formula; symmetry; method; remark; result
C₁₀H₇Sb₃; P-1; HSE06+D3; -; unit cell volume (Z = 2) 645.3 Å³
LaNiGe; P213; r²SCAN+rVV10; -; "unit cell volume 249.6 Å³; number of atoms in the cell 12"
Mg₅Se₃; P4/nmm; r²SCAN+rVV10; -; "unit cell volume 1015 Å³; number of formula units Z 6; volume per atom 21.14 Å³"
AuGeInPd; P3m1; DFT-PBEsol; -; "unit cell volume (4 atoms) 76.57 Å³; volume per atom 19.14 Å³"
O₁₁Y₂Zr₄; Cm; DFT-r2SCAN; -; "unit cell volume 415.1 Å³; number of atoms in the cell 34; volume per atom 12.21 Å³"
AgIn7Ge7O24(SO4); P1; DFT-r2SCAN; -; "unit cell volume 570.7 Å³; number of formula units Z 1; volume per atom 12.97 Å³"
Fe₆MnPdPt₂; P4mm; SevenNet-l3i5 (machine-learned potential); doubtful: it relaxed to a cell whose proportions differ from the given one's by over 8%; "unit cell volume (10 atoms) 127.9 Å³; volume per atom 12.79 Å³"
Zn2MoO5; C2; DFT-r2SCAN; -; "unit cell volume 1806 Å³; number of formula units Z 20"
Hg2SSe; P3m1; PET-OMAD-S (machine-learned potential); -; "unit cell volume 108.1 Å³; number of formula units Z 1"
PuSc2B2; P-6m2; DFT-PBE; -; "unit cell volume 78.40 Å³; number of formula units Z 1"
AgCuZr; I4mm; SevenNet-l3i5 (machine-learned potential); -; "unit cell volume 103.6 Å³; number of atoms in the cell 6; volume per atom 17.27 Å³"
BaSrTiSnO6; F-43m; PBEsol+U; -; unit cell volume (40 atoms) 519.2 Å³
ScAlO₃ (scandium aluminate); R32; SevenNet-l3i5+D3(BJ) (machine-learned potential); -; unit cell volume (hexagonal axes, Z = 6) 304.2 Å³
Fe₇Ni₃; C2/m; DFT-r2SCAN; -; unit cell volume (20 atoms) 230.4 Å³
LaFeSi; P4/nmm; DFT-PBE; -; unit cell volume (6 atoms) 120.3 Å³
ordered Cs₀.₅Rb₀.₅NaS; P4mm; DFT-PBEsol; -; "unit cell volume 169.9 Å³; number of atoms in the cell 6; volume per atom 28.31 Å³"
half-Heusler RhScTe; -; DFT-PBEsol; -; "unit cell volume 243.0 Å³; number of formula units Z 4"
V3Cr4W; Im-3m; DFT-r2SCAN; -; unit cell volume (Z = 2) 201.0 Å³
AsIn₄N₂Sb; Pmm2; DFT-PBEsol; -; "unit cell volume 178.4 Å³; number of formula units Z 1; volume per atom 22.29 Å³"
AsB₄N₃; P-43m; PBEsol0; -; "unit cell volume 60.35 Å³; number of atoms in the cell 8; volume per atom 7.544 Å³"
C16H14CuI2N2O5; P-1; r²SCAN+rVV10; -; "unit cell volume 890.4 Å³; number of formula units Z 2"
AlB₆Hf₂; P6/mmm; MACE-MPA-0 (machine-learned potential); -; "unit cell volume (Z = 1) 85.51 Å³; volume per atom 9.501 Å³"
Al₃Ni₂Ru₄Ti₃; P3m1; DFT-r2SCAN; -; unit cell volume (12 atoms) 161.2 Å³
Ag₂GeTe₄Zn; I-42m; rev-vdW-DF2; -; "unit cell volume 508.1 Å³; number of formula units Z 2"
ErSi (erbium monosilicide); Cmcm; r²SCANh; -; "unit cell volume 165.8 Å³; number of formula units Z 4"
N₃TiVZr; P312; DFT-PBEsol; -; unit cell volume (12 atoms) 122.4 Å³
ThRh2Ge2; P4/nmm; DFT-r2SCAN; -; unit cell volume (10 atoms) 182.0 Å³
AgPaS₄Sc; Imma; DFT-r2SCAN; -; unit cell volume (Z = 4) 674.2 Å³
Ag₂GeSe₂Te; Cmc2₁; DFT-PBEsol; -; "unit cell volume 640.6 Å³; number of formula units Z 4; volume per atom 26.69 Å³"
YPtSb (yttrium platinum antimonide); F-43m; HSEsol; -; unit cell volume (12 atoms) 275.8 Å³
Ga₂PdY; R-3m; vdW-DF3-opt1; -; unit cell volume (hexagonal axes, Z = 3) 225.5 Å³
H₃NO₄Si₂; R3; DFT-HSE06; -; "unit cell volume (hexagonal axes) 300.0 Å³; number of formula units Z 3; volume per atom 10.00 Å³"